Simulation summary

r²SCAN+rVV10 gives Cmc21 Zn2PN3(100) on P42/mnm SnO2(100) a work of separation of 0.61 J/m², a shortest distance across of 2.02 Å and an interface dipole of -0.98 eV.
r²SCAN+rVV10 gives tetragonal ZnSnP2(100) on a tetragonal AlGaAs2(001) [zincblende (100)] substrate, lattice match 2 a work of separation of 2.42 J/m², a shortest distance across of 2.37 Å and an interface dipole of -0.61 eV.
r²SCAN+rVV10 predicts that tetragonal AlInP2(112) [zincblende (110)] on a rhombohedral RbTbSe2(10-11) substrate has a work of separation of 0.49 J/m², a shortest distance across of 2.42 Å and an interface dipole of 1.76 eV.
r²SCAN+rVV10 predicts that cubic CdS(110) on a cubic BAs(110) substrate has a work of separation of 0.85 J/m², a shortest distance across of 1.92 Å and an interface dipole of -0.50 eV.
r²SCAN+rVV10 predicts that hexagonal Ru(10-10) on a hexagonal BN(0001) substrate (remark: this method failed a lab check: work of separation) has a work of separation of 0.587 J/m².
r²SCAN+rVV10 predicts that tetragonal WSi2(001) on a cubic CaO(100) substrate (remark: this method failed a lab check: work of separation) has a work of separation of 0.938 J/m².
r²SCAN+rVV10 predicts that 3C-Ag(111) on a rhombohedral MgTiO3(0001) substrate (remark: this method failed a lab check: work of separation) has a work of separation of 0.826 J/m².
r²SCAN+rVV10 gives orthorhombic Ir2Si(001) on a hexagonal WC(10-11) substrate a work of separation of 4.86 J/m², a shortest distance across of 2.11 Å and a contact potential of 0.966 eV.
r²SCAN+rVV10 predicts that bilayer Sb2SeS2 (remark: this method failed a lab check: work of separation) has a work of separation of 0.284 J/m².
r²SCAN+rVV10 predicts that orthorhombic IrSi(011) on a cubic Nb3Sn(100) substrate has a work of separation of 3.90 J/m², a shortest distance across of 2.54 Å and a contact potential of 1.13 eV.
r²SCAN+rVV10 predicts that Pm-3m Ni3Si(100) on Fm-3m Cu(100), fit 2 has a work of separation of 5.00 J/m², a shortest distance across of 2.48 Å and a contact potential of 0.363 eV.
r²SCAN+rVV10 gives bcc Cr(111) on an orthorhombic ScSi(010) substrate a work of separation of 3.09 J/m², a shortest distance across of 2.46 Å and a contact potential of 1.07 eV.
r²SCAN+rVV10 predicts that C49 ZrSi2(001) on a rhombohedral perovskite PrAlO3(10-14) substrate (remark: this method failed a lab check: work of separation) has a work of separation of 1.12 J/m².
r²SCAN+rVV10 gives Ta(110)/NiGe(011) (remark: this method failed its lab check) a work of separation of 3.62 J/m², a work of adhesion (at most twice the metal's surface energy) of 3.62 J/m² and a contact angle of 75 degrees.
r²SCAN+rVV10 predicts that tetragonal Sn(110) on a tetragonal BaNb7O9(001) substrate has a work of separation of 0.975 J/m², a shortest distance across of 2.89 Å and a contact potential of 1.56 eV.
r²SCAN+rVV10 predicts that Ru(0001)/WO2(111) has a work of separation of 2.88 J/m², a work of adhesion (at most twice the metal's surface energy) of 2.88 J/m², a contact angle of 96 degrees and a spacing of 1.99 Å.
r²SCAN+rVV10 gives orthorhombic perovskite KNbO3(010) on a cubic ZnSe(110) substrate a work of separation of 0.80 J/m², a shortest distance across of 2.06 Å and an interface dipole of -1.79 eV.
r²SCAN+rVV10 predicts that Pm-3m NiAl(110) on Fm-3m PbSe(110) (remark: this method failed a lab check: work of separation) has a work of separation of 1.05 J/m².
r²SCAN+rVV10 predicts that fcc Cu(111) on a trigonal CaMg2As2(0001) substrate (remark: this method failed a lab check: work of separation) has a work of separation of 1.40 J/m².
r²SCAN+rVV10 predicts that cubic BaSnO3(110) on a tetragonal CuInSe2(110) substrate has a work of separation of 1.29 J/m², a shortest distance across of 2.21 Å and an interface dipole of -0.449 eV.
r²SCAN+rVV10 predicts that tetragonal SrNb4O6(001) on a monoclinic TiS3(001) substrate (remark: this method failed a lab check: work of separation) has a work of separation of 1.32 J/m².
r²SCAN+rVV10 gives Al(111)/WSi2(001) a work of separation of 2.49 J/m², a work of adhesion (at most twice the metal's surface energy) of 2.06 J/m², a contact angle of 0 degrees and a spacing of 2.12 Å.
r²SCAN+rVV10 gives Ia-3 Mg3P2(110) on F-43m ZnTe(110) a work of separation of 1.23 J/m², a shortest distance across of 2.33 Å and an interface dipole of -0.627 eV.
r²SCAN+rVV10 gives trigonal Er2O2Se(01-11) on a monoclinic ZrS3(001) substrate a work of separation of 0.36 J/m², a shortest distance across of 3.05 Å and an interface dipole of 0.10 eV.